DFT results

* orthorhombic bismuth iron oxide Bi3FeO6 (space group Cmc21): derived from the RPA on the spins' coupling (on r²SCAN+U's orbitals) (remark: too small to rank the orders) magnitude of the RPA energy difference between FM and the most stable non-FM spin configuration 3.5 meV per magnetic atom